DFT results

With MACE-MPA-0 (machine-learned potential), we obtain for ScTaO4 [C2/c] a conventional cell volume of 272.8 Å³ and a number of atoms in the cell of 24.

Calculations on BiK2IO6 [Fm-3m] with r²SCAN yield a volume of the conventional unit cell (Z = 4) of 587.0 Å³.

With r2SCAN+D4, we obtain for GeSb4Te4 [P-3m1] a cell volume V (9 atoms) of 279.7 Å³.

Calculations on HgMgO2 [R-3m] with PET-OMAD-S (machine-learned potential) yield a unit cell volume (hexagonal axes) of 159.2 Å³, a number of formula units Z of 3 and a volume per atom of 13.27 Å³.

With mBEEF, we obtain for Ga2La [Fd-3m] a unit cell volume (Z = 8) of 495.5 Å³.

Calculations on cubic PbCsCl3 [Pm-3m] with r²SCAN yield a volume of the unit cell of 182.6 Å³ and a number of atoms in the cell of 5.

Calculations on Cd3Mg2SeTe4 [R3m] with GGA-PBEsol yield a unit-cell volume (hexagonal axes) of 977.3 Å³, a number of formula units Z of 3 and a volume per atom of 32.58 Å³.

With CHGNet 0.3.0 (machine-learned potential), we obtain for cubic perovskite CaCsBr3 [Pm-3m] a volume of the conventional unit cell of 192.8 Å³ and a number of atoms in the cell of 5.

Calculations on AlGa2In2As5 [R3m] with PET-OMAD-S (machine-learned potential) yield a cell volume V (hexagonal axes) of 749.2 Å³ and a number of formula units Z of 3.

Calculations on Hf3Nb4C3N4 [Cm] with SevenNet-l3i5 (machine-learned potential) yield a unit cell volume of 325.2 Å³ and a number of atoms in the cell of 28.

Calculations on InAlCO [P3m1] with GGA-PBEsol yield a volume of the conventional unit cell (Z = 1) of 56.56 Å³.

With GGA-PBEsol, we obtain for B11 CuTi a unit-cell volume (4 atoms) of 55.28 Å³ and a volume per atom of 13.82 Å³.

Calculations on LaO [Cmcm] with r2SCAN+rVV10 yield a unit cell volume of 815.5 Å³, a number of atoms in the cell of 48 and a volume per atom of 16.99 Å³.

With TM, we obtain for Ti2TaHfN4 [Cmmm] a conventional cell volume (Z = 2) of 165.6 Å³.

Calculations on POBrF2 [Pnma] with r2SCAN+rVV10 yield a cell volume of 371.2 Å³ and a number of formula units Z of 4.

Calculations on TiV3SSe7 [Pm] with r2SCAN+D3(BJ) yield a cell volume V (Z = 1) of 243.2 Å³.

With HSE, we obtain for Al2In3SbTe6 [C2/m] a unit cell volume (Z = 2) of 721.6 Å³.

Calculations on Hf2Al2O7 [Fd-3m] with GGA-PBEsol yield a cell volume V of 872.1 Å³ and a number of formula units Z of 8.

With GGA-PBE, we obtain for La3Ca2Ge3 [P63/mcm] a unit cell volume of 471.4 Å³ and a number of atoms in the cell of 16.

Calculations on Co4Fe9Si3 [Fm-3m] with r²SCAN yield a unit cell volume (Z = 8) of 1421 Å³ and a volume per atom of 11.10 Å³.

Calculations on CaI2 [P-3m1] with B3LYP (remark: it relaxed far from the starting structure) yield a unit-cell volume of 203.8 Å³ and a number of atoms in the cell of 3.

Calculations on VTaO5 [P2/m] with GGA-PBE yield a cell volume V (14 atoms) of 219.8 Å³ and a volume per atom of 15.70 Å³.

With PBEsol+D3(BJ), we obtain for CaO4Br2 [Ccce] (remark: doubtful: it relaxed to a cell whose proportions differ from the given one's by over 8%) a unit cell volume (Z = 4) of 402.8 Å³.

Calculations on AlGaIn2P4 [Pmm2] with PET-MAD-S 1.6 (machine-learned potential) yield a cell volume V of 183.3 Å³, a number of formula units Z of 1 and a volume per atom of 22.92 Å³.

With MACE-MPA-0 (machine-learned potential), we obtain for NiCoRhV [Pmmm] a cell volume of 48.86 Å³, a number of formula units Z of 1 and a volume per atom of 12.21 Å³.

Calculations on Ta2NbSi6 [C222] with SevenNet-l3i5 (machine-learned potential) yield a unit cell volume of 264.9 Å³ and a number of formula units Z of 2.

Calculations on FeNb [R-3m] with r²SCAN yield a unit cell volume (hexagonal axes) of 1150 Å³ and a number of formula units Z of 39.

With r2SCAN+rVV10, we obtain for CoZrMg [Cmcm] a unit cell volume (12 atoms) of 218.5 Å³ and a volume per atom of 18.21 Å³.

With r2SCAN+U, we obtain for CoCsO2 [I-42d] a unit-cell volume of 290.9 Å³ and a number of formula units Z of 4.

With PET-MAD-S 1.6 (machine-learned potential), we obtain for Hg2SSe [P3m1] a cell volume V (4 atoms) of 111.8 Å³ and a volume per atom of 27.96 Å³.

With PBE+U, we obtain for Zn2Rh2NdEu [Pnma] a volume of the conventional unit cell (24 atoms) of 493.9 Å³.

Calculations on LiBeH3 [C2/c] with r²SCAN yield a conventional cell volume (40 atoms) of 312.8 Å³.